- TaCo4Al3 (I4/mmm, no. 139), (100) surface, film 4.1 angstroms in thickness: PBEsol+DMFT Sommerfeld coefficient γ 19.416 mJ/(mol K²)
- La2Mg12Ag7 (P-6, no. 174): r²SCAN energy above the hull (EAH) 20 meV per atom, energy of cohesion 2.49 eV/atom, D(EF) 0.50 per eV per atom, γ_band 25.0 mJ/(mol K²), crystal density 4.73 g/cm3
- WAl4 (Cm, no. 8): r²SCAN phonon entropy Sph(50 K) 6.5 J/(mol K), phonon entropy Sph(100 K) 29.5 J/(mol K), phonon entropy Sph(200 K) 82.0 J/(mol K), phonon entropy Sph(298 K) 123.0 J/(mol K), phonon entropy Sph(600 K) 204.5 J/(mol K), phonon entropy Sph(1000 K) 267.0 J/(mol K)
- Sc4TiVNi6 (C2/m, no. 12), fixed Sc4TiVPd6 cell: PBEsol+DMFT Sommerfeld coefficient γ 36.31 mJ/(mol K²)